r²SCAN run on PtAl with Ni substituted for 1 of the 12 Pt atoms and Ga for 6 of the 12 Al atoms finished: volume change on forming from the elements = -10.6 %, heat of formation = -0.866 eV/atom, energy above competing phases = 0.0034 eV/atom
PBEsol+DMFT run on Pd-Li compound Pd7Li [Fm-3m], with the lattice vectors of Pd7Ni finished: electronic heat capacity coefficient γ = 36.008 mJ/(mol K²)
r²SCAN run on Ta6WRu5 [Immm] finished: energy above hull = 48 meV/atom, cohesive energy = 7.61 eV/atom, states at Fermi level = 0.81 per eV per atom, unenhanced Sommerfeld coefficient = 23.0 mJ/(mol K²), density = 15.47 g/cm³, formation energy with spin-orbit coupling = -0.353 eV/atom
r2SCAN, harmonic run on LuHfN2 (lutetium hafnium nitride) [P4/mmm], element: Hf finished: ratio of the lowest phonon gap's upper edge to its lower (1 if there is no gap) by r2SCAN = 1.69, zero-point energy by r2SCAN = 58.3 meV per atom, vibrational entropy at 298 K by r2SCAN = 89.2 J/(mol K), mean frequency of Hf's vibrations by r2SCAN = 135 cm⁻¹, mean force constant of Hf by r2SCAN = 207 N/m, root-mean-square displacement of Hf along one axis at 0 K by r2SCAN = 0.0274 Å